{"formula": "Ba2IrO4", "sg": "#139", "xc": "r2SCAN", "principal component of the electric field gradient at the barium site [×10²¹ V/m²]": -0.43, "EFG asymmetry (Ba)": 0.00, "abs(CQ) for Ba [MHz]": 2.45, "highest ν_NQR(Ba) [MHz]": 1.22}
{"formula": "B6ScZr2", "sg": "#191", "xc": "r2SCAN", "principal component of the electric field gradient at the scandium site [×10²¹ V/m²]": 1.34, "EFG asymmetry (Sc)": 0.00, "abs(CQ) for Sc [MHz]": 7.14, "highest ν_NQR(Sc) [MHz]": 1.53, "principal component of the electric field gradient at the zirconium site [×10²¹ V/m²]": 4.12, "EFG asymmetry (Zr)": 0.00}
{"formula": "Ir2GeSi", "sg": "P21/c", "xc": "r2SCAN", "principal component of the electric field gradient at the germanium site [×10²¹ V/m²]": 8.29, "EFG asymmetry (Ge)": 0.97, "abs(CQ) for Ge [MHz]": 39.3, "highest ν_NQR(Ge) [MHz]": 6.03, "principal component of the electric field gradient at the silicon site [×10²¹ V/m²]": -3.07, "EFG asymmetry (Si)": 0.58}
{"formula": "Ge4La2MgZn3", "sg": "#115", "xc": "r2SCAN", "principal component of the electric field gradient at the lanthanum site [×10²¹ V/m²]": 3.22, "EFG asymmetry (La)": 0.24, "abs(CQ) for La [MHz]": 16.0, "highest ν_NQR(La) [MHz]": 3.41, "principal component of the electric field gradient at the magnesium site [×10²¹ V/m²]": -0.72, "EFG asymmetry (Mg)": 0.00}